When Ir4Ni (#166) is calculated with DFT-r2SCAN, the d ln M/d ln V is 4.61 and the incompressibility K is 333 GPa.
When AgGa4P3Se2 (C2) is calculated with r²SCAN+rVV10, the average volume per atom is 21.7 Å3/atom.
When Br2PdSe6 (#2) (at a temperature of 600 K) is calculated with r²SCAN+rVV10, the a-axis lattice thermal conductivity of a single 100 nm grain is 0.34 W m-1 K-1, the b-axis lattice thermal conductivity of a single 100 nm grain is 0.58 W m-1 K-1 and the single-grain lattice thermal conductivity κl (c axis, 100 nm grain) is 0.64 W m-1 K-1.
When FeMnSe4 (#10) is calculated with r²SCAN+rVV10, the single-crystal elastic constant C46 is -7.4 GPa.
When interstitial H in Li4WO5 (P-1) is calculated with r²SCAN with HSE06 band edges (remark: further charges may be stable), the (+1/0) level relative to the valence band maximum is 3.75 eV and the (+1/0) level's depth below the conduction band minimum is 1.31 eV.
When the (010) facet of tungstia (WO3) (#57) (terminated by a half-occupied layer of O, with a half-occupied layer of O and W beneath) is calculated with DFT-r2SCAN, the occupied surface-state energy relative to the VBM is 0.17 eV and the scalar surface stress ½ Tr f (positive if tensile) is 1.3 N/m.
We ran r²SCAN+rVV10 on I4NpO12 (#86) and found that its absolute value of the spin moment μS at the Np site (SOC included) is 2.53 μ_B and its total spin moment M_spin with spin–orbit coupling (SOC) is 2.87 μB per formula unit.
When Cu2O4Zn (#160) (at a temperature of 300 K) is calculated with DFT-r2SCAN, the 50% quantile of the κL-weighted phonon frequency distribution is 64 cm-1 and the 90% quantile of the κL-weighted phonon frequency distribution is 169 cm-1.
When FH2K3 (#71) (external pressure of 1.5 GPa) is calculated with optB88-vdW, the average volume per atom is 19.5 Å3/atom.
We ran DFT-r2SCAN on BMg2(010) (#12) (slab thickness = 9.4 Å) (remark: doubtful) and found that its mean density of states in a window of roughly ±0.2 eV centred on EF is 0.332 states/eV per atom.
We ran r²SCAN+U on Cu3Ni(OH)6Br2 (R-3m) and found that its hull distance is 0.0 meV per atom and its theoretical density is 4.30 g cm⁻³.
When a neutral iron vacancy in BaFe2P2 (#139) (under iron-rich conditions) is calculated with DFT-r2SCAN, the unrelaxed defect formation energy is 1.35 eV and the ΔM_tot is 2.8 μ_B.
When C6H4O4N2·2H2O (#2) is calculated with r²SCAN+rVV10, the conduction-band effective mass is 1.90 mₑ.
We ran DFT-r2SCAN on Au2SnZn4 (#136) and found that its imaginary part of the dielectric constant due to interband transitions at 0.5 eV is 155, its imaginary part of the dielectric constant due to interband transitions at 0.75 eV is 128, its imaginary part of the dielectric constant due to interband transitions at 1 eV is 72, its imaginary part of the dielectric constant due to interband transitions at 1.25 eV is 45, its imaginary part of the dielectric constant due to interband transitions at 1.5 eV is 37 and its imaginary part of the dielectric constant due to interband transitions at 2 eV is 22.
When BaMnO8S2 (#150) is calculated with r²SCAN+U and HSE06 (remark: signs depend on the cell's orientation), the piezoelectric constant d11 is -2.1 pC/N and the piezoelectric constant d14 is -2.1 pC/N.
We ran DFT-r2SCAN on Sr4Ca3Pd2 (C2/m) (remark: metallic, and in good metals electrons carry most of the heat) and found that its B/G is 2.09, its longitudinal elastic wave velocity (vl) is 3.19 km s⁻¹, its vt is 1.73 km s⁻¹, its vm is 1.93 km s⁻¹, its T_Debye is 170 K and its lower limit of lattice thermal conductivity is 0.32 W m-1 K-1.
We ran r²SCAN with HSE06 band edges on Pt on H-terminated diamond(111) (remark: this method failed its lab check) and found that its n-type Schottky barrier height is 4.74 eV and its p-type Schottky barrier height is 0.56 eV.
In the lab, CdS (hexagonal (greenockite)) shows a band gap of 2.42 eV (direct). We ran DFT-HSE06 on cadmium monosulfide (CdS) (#160) and found that its theoretical Eg is 2.18 eV.
We ran r²SCAN shifted to the HSE06 gap on InNbTeO5(TeO3) (Pca21) and found that its refractive index along the a axis at 589 nm is 2.27, its nb(589 nm) is 2.16 and its nc(589 nm) is 2.23.
When InScZr6 (#187) is calculated with DFT-r2SCAN, the mean Bader charge on scandium atoms is 1.16 e, the mean Bader charge on zirconium atoms is 0.02 e and the mean Bader charge on indium atoms is -1.27 e.
We ran DFT-r2SCAN on stannite copper cadmium germanium sulfide and found that its refractive index for light polarized perpendicular to the c axis is 2.817 and its refractive index for polarisation parallel to the c-axis is 2.926.
We ran DFT-r2SCAN on As6Ca2Fe6Sr (#12) and found that its formation enthalpy is -0.60 eV atom⁻¹.
When CsKO (#160) is calculated with r²SCAN+rVV10, the electron mass m* in the basal (ab) plane is 0.37 mₑ and the me*[001] is 0.44 mₑ.
When MoP(10-10) (P-6m2) on a Rb2PbCl6(100) (Fm-3m) substrate is calculated with r²SCAN+rVV10 (remark: this method failed a lab check: work of separation), the work of separation W_sep is 0.22 J/m^2.